Calculated properties

r²SCAN run on V4CoAuC2 (P-6m2) finished: resistivity times mean free path along worst axis = 21.0 ×10⁻¹⁶ Ω m²
r²SCAN + spin-orbit coupling run on SrBiCuSe3 (P21/m, #11), electrons (remark: The undoped crystal's own electrons and holes change the coefficient by 10 μV/K or more up to 10¹⁹ per cm³ at 600 K and up to 10²⁰ at 900 K, and the second set's often at heavier doping and lower temperature too. Those values hang on the gap, and on giving electrons and holes the same relaxation time. r2SCAN usually makes a gap too narrow. HSE06 gives these bands a gap of 0.93 eV) finished: highest power factor over relaxation time (300 K) = 6.5 ×10¹⁰ W/(m K² s), highest power factor over relaxation time (600 K) = 11 ×10¹⁰ W/(m K² s), highest power factor over relaxation time (900 K) = 14 ×10¹⁰ W/(m K² s)
r²SCAN + spin-orbit coupling run on Y2CrAlC (P4/mmm, #123) finished: magnetic anisotropy constant = -0.30 MJ/m³, magnetic anisotropy energy = -0.18 meV per magnetic atom
r²SCAN run on Zr3AgN (Cmcm, #63) finished: unscreened plasma energy of free electrons = 3.14 eV, least unscreened plasma energy over polarisations = 2.68 eV, lowest plasmon = 14.88 eV, plasmonic quality −ε1/ε2 at 633 nm = 0.02, sunlight absorbed by an opaque piece = 46 %, daylight through a 10 nm film = 25 %